First-principles data

Compound  Symmetry  Case  Theory  Remark  Result
cubic perovskite CsCaBr3  -  uniaxially strained by +0.5% along [001]  DFT (r2SCAN)  -  strain energy 0.104 meV per atom; σ_uniaxial (tensile > 0) 0.230 GPa
ordered In0.5Ga0.25Al0.25N  P-42m, #111  under biaxial strain of -1% in the (001) plane  MS-B86bl  -  strain energy 1.913 meV per atom; ⟨σ∥⟩ (tension positive) -1.981 GPa
ordered Ga0.75Al0.25N  R3m, #160  uniaxially strained by +1.6% along [11-20]  r2SCAN+rVV10  -  strain energy 2.623 meV per atom; σ_uniaxial (tensile > 0) 4.705 GPa
Pb3Si3N8  P-6, #174  (0001) biaxial strain, ε∥ = +1.6%, ε⊥ = 0  PET-MAD-S 1.6 (machine-learned potential)  -  strain energy 4.569 meV per atom; ⟨σ∥⟩ (tension positive) 3.276 GPa
zinc-blende InSb  F-43m  +2.4% uniaxial strain along [001], other dimensions held  BEEF-vdW  -  strain energy 3.213 meV per atom; σ_uniaxial (tensile > 0) 1.149 GPa
BaAu2O4  I4_1/a, #88  uniaxially strained by +2.4% along [001]  r2SCAN+D3(BJ)-ATM  -  strain energy 4.516 meV per atom; σ_uniaxial (tensile > 0) 4.028 GPa
GaAlBP3  P3m1, #156  under biaxial strain of -0.75% in the (0001) plane  rSCAN  -  strain energy 1.410 meV per atom; ⟨σ∥⟩ (tension positive) -1.649 GPa
Mg3VO4  P2/c, #13  under biaxial strain of -2.4% in the (100) plane  DFT (r2SCAN)  doubtful: two programs disagree under PBEsol  strain energy 13.34 meV per atom
cubic ZnS  -  uniaxially strained by -1% along [001]  vdW-DF3-opt1  -  strain energy 0.424 meV per atom; σ_uniaxial (tensile > 0) -0.553 GPa
ordered Ta0.5Nb0.5Rh3  P4/mmm, #123  under biaxial strain of -1.5% in the (001) plane  PET-OMAD-S (machine-learned potential)  -  strain energy 8.663 meV per atom; ⟨σ∥⟩ (tension positive) -6.719 GPa
RhC6N6H3  P-31m, #162  under biaxial strain of -1.2% in the (0001) plane  rVV10  -  strain energy 0.180 meV per atom; ⟨σ∥⟩ (tension positive) -0.185 GPa
pyrochlore In2Si2O7  -  under biaxial strain of +1% in the (001) plane  MACE-MPA-0+D3(BJ) (machine-learned potential)  -  strain energy 2.761 meV per atom; ⟨σ∥⟩ (tension positive) 4.495 GPa